Calculated properties

crystal & space group & theory & remark & orientationally averaged effective hole mass (harmonic average) [m_e] \\
\hline
calcium orthogermanate & P2$_{1}$/c, #14 & DFT (PBEsol) & doubtful & 3.707 \\